{"formula": "α-quartz silicon(IV) oxide", "sg": "No. 154", "case": "V_Si-Li_i complex", "xc": "HSE06", "remark": "the host may rearrange around v_Si–Li_i(0)", "net magnetic moment of the defect with charge 0 [Bohr magnetons]": 1}
{"formula": "wurtzite gallium mononitride", "case": "As_N center", "xc": "HSE06", "net magnetic moment of the defect with charge +1 [Bohr magnetons]": 1, "net magnetic moment of the defect with charge 0 [Bohr magnetons]": 0}
{"formula": "4H-carborundum", "case": "B_Si-Cl_C complex", "xc": "HSE06", "net magnetic moment of the defect with charge +2 [Bohr magnetons]": 0, "net magnetic moment of the defect with charge +1 [Bohr magnetons]": 1, "net magnetic moment of the defect with charge 0 [Bohr magnetons]": 0, "net magnetic moment of the defect with charge -1 [Bohr magnetons]": 1}
{"formula": "InGaZnO4 (indium gallium zinc oxide)", "sg": "No. 10", "case": "Sn_Ga-V_Zn complex, compositionally ordered alloy", "xc": "HSE06", "remark": "the host may rearrange around Sn_Ga–v_Zn(+2); a lower state of Sn_Ga–v_Zn(+2) may be missing", "net magnetic moment of the defect with charge +2 [Bohr magnetons]": 1}
{"formula": "α-Al2O3", "sg": "R-3c", "case": "C on Al's site next to F on O's site", "xc": "HSE06", "remark": "C_Al–F_O can rearrange into a lower defect", "net magnetic moment of the defect with charge +3 [Bohr magnetons]": 1, "net magnetic moment of the defect with charge +2 [Bohr magnetons]": 0, "net magnetic moment of the defect with charge +1 [Bohr magnetons]": 1, "net magnetic moment of the defect with charge 0 [Bohr magnetons]": 0}
{"formula": "hexagonal germanium(IV) oxide", "case": "P_Ge-V_Ge complex", "xc": "HSE06", "remark": "P_Ge–v_Ge(-3) may not be converged; P_Ge–v_Ge can rearrange into a lower defect", "net magnetic moment of the defect with charge -3 [Bohr magnetons]": 0}
{"formula": "rutile tin(IV) oxide", "case": "N_O-Nb_Sn complex", "xc": "HSE06", "remark": "N_O–Nb_Sn(+6) may not be converged; the host may rearrange around N_O–Nb_Sn(+6)", "net magnetic moment of the defect with charge +6 [Bohr magnetons]": 0}
{"formula": "c-elemental silicon", "case": "H_i center", "xc": "HSE06", "net magnetic moment of the defect with charge +1 [Bohr magnetons]": 0, "net magnetic moment of the defect with charge -1 [Bohr magnetons]": 0}
{"formula": "β-trisilicon tetranitride", "case": "Ge_Si-Ti_Si complex", "xc": "HSE06", "net magnetic moment of the defect with charge 0 [Bohr magnetons]": 0, "net magnetic moment of the defect with charge -1 [Bohr magnetons]": 1}
{"formula": "m-hafnium(IV) oxide", "case": "F_i-H_i complex", "xc": "HSE06", "remark": "F_i–H_i can rearrange into a lower defect", "net magnetic moment of the defect with charge +1 [Bohr magnetons]": 1, "net magnetic moment of the defect with charge 0 [Bohr magnetons]": 0, "net magnetic moment of the defect with charge -2 [Bohr magnetons]": 0}
{"formula": "ZnTe (zinc telluride)", "sg": "No. 216", "case": "Cl_Te-V_Te complex", "xc": "HSE06", "remark": "the host may rearrange around Cl_Te–v_Te(-1)", "net magnetic moment of the defect with charge -1 [Bohr magnetons]": 0}
{"formula": "zinc-blende Si0.5Ge0.5", "case": "F_i-F_i complex, compositionally ordered alloy", "xc": "HSE06", "remark": "F_i–F_i(0) can rearrange into a lower defect", "net magnetic moment of the defect with charge 0 [Bohr magnetons]": 0}
{"formula": "wurtzite AlN", "sg": "P63mc", "case": "S on N's site next to interstitial N", "xc": "HSE06", "remark": "the host may rearrange around S_N–N_i(+2)", "net magnetic moment of the defect with charge +2 [Bohr magnetons]": 0}
{"formula": "zinc-blende InP", "sg": "F-43m", "case": "S on P's site next to a vacancy of In", "xc": "HSE06", "remark": "S_P–v_In(+1) can rearrange into a lower defect; S_P–v_In can rearrange into a lower defect", "net magnetic moment of the defect with charge +1 [Bohr magnetons]": 1}
{"formula": "monoclinic zirconium(IV) oxide", "sg": "No. 14", "case": "Hf_Zr-F_i complex", "xc": "HSE06", "remark": "Hf_Zr–F_i(+1) can rearrange into a lower defect; Hf_Zr–F_i can rearrange into a lower defect", "net magnetic moment of the defect with charge +1 [Bohr magnetons]": 2}
{"formula": "cubic BAs", "sg": "F-43m", "case": "Be on B's site next to a vacancy of B", "xc": "HSE06", "net magnetic moment of the defect with charge -1 [Bohr magnetons]": 1, "net magnetic moment of the defect with charge -2 [Bohr magnetons]": 0, "net magnetic moment of the defect with charge -3 [Bohr magnetons]": 1}